r2SCAN meta-GGA predicts that a (10-12)-oriented surface of BaY2S3 (space group P-3m1) (terminated by S over Y) has a specific surface energy of 0.56 J/m^2.
HSE06 hybrid DFT predicts that MgZn2PBr3 (space group Pm) has a formation enthalpy of -1.00 eV atom⁻¹.
r2SCAN with hybrid band edges gives the a-AlYO3/4H-SiC heterojunction (remark: a learned potential made the glass; this method failed a lab check: barrier for electrons) a CBO (insulator relative to the semiconductor) of 0.701 eV.
r2SCAN meta-GGA gives ScAu (space group Cmcm) an Im ε_inter at ħω = 0.5 eV of 53, an Im ε_inter at ħω = 0.75 eV of 55, an Im ε_inter at ħω = 1 eV of 50, an Im ε_inter at ħω = 1.25 eV of 30, an Im ε_inter at ħω = 1.5 eV of 21 and an Im ε_inter at ħω = 2 eV of 12.
r2SCAN+rVV10 predicts that Ba2GaBi3 (space group Pmm2) has a CIELAB lightness L* of 72, an a* value of -1, a CIELAB yellow-blue coordinate b* of -1 and a CIELAB chroma C* of 1.
PBEsol+DMFT predicts that Co2Ni2In2BiSb (space group Pm) (1 + 1 superlattice) has a largest persistent d-electron local moment in the paramagnet of 0.241 μB, a largest instantaneous d-shell magnetic moment of 1.410 μB and a quasiparticle mass renormalisation of 1.413.
r2SCAN+rVV10 with HSE06 band edges gives I41/a BaAu2O4(110) on F-43m AlAs(110) an E_v(film) - E_v(substrate) of -1.17 eV and an E_c(film) - E_c(substrate) of -0.15 eV.
r2SCAN meta-GGA predicts that Sr2Ag3GaSn4 (space group P-4m2) has a calculated density of 6.84 g cm⁻³.
r2SCAN-L predicts that BaFeRhO6 (space group P312) (at 3 GPa) (remark: doubtful) has a mean atomic volume of 13.7 Å³/atom.
HSE03 gives ZnOsPd6 (space group P4/mmm) a D(E) averaged from about 0.2 eV below to about 0.2 eV above E_F of 0.518 states/eV per atom.
r2SCAN meta-GGA gives PtSbSe (space group P213) a phonon cutoff energy of 24 meV.
PET-OMat-S (machine-learned potential) predicts that Sn3Ge12Pb (space group P3m1) (-1% uniaxial strain along [11-20]) has a mean atomic volume of 27.3 Å³/atom.
r2SCAN+rVV10 with HSE06 band edges predicts that Co on Ge's site in β-GeS2 (space group P21/c) (site 4e at 0.33 0.15 0.72) has a zero-phonon line for electron capture in charge state 0 of 2.07 eV, an average phonon energy for electron capture in charge state 0 of 37 meV and an E_em (radiative e⁻ capture, initial charge 0) of 1.54 eV.
DFT (PBEsol) gives La2Pt4InSi3 (space group P-4m2) (+2% biaxial strain in the (001) plane, other dimensions held) a D(E) averaged from about 0.2 eV below to about 0.2 eV above E_F of 0.514 states/eV per atom, a total energy per atom referenced to zero strain of 13.89 meV/atom and an average in-plane normal stress (+ tensile, − compressive) of 5.533 GPa.
r2SCAN meta-GGA gives FeAsP (space group Pmn21) a C11 of 291 GPa, a C12 of 110 GPa, a C13 of 30.8 GPa, a C22 of 381 GPa, a C23 of 74.7 GPa and a C33 of 423 GPa.
HSE06 hybrid DFT gives Sr3TaO6 (space group P21/c) a calculated E_g^dir of 0.33 eV.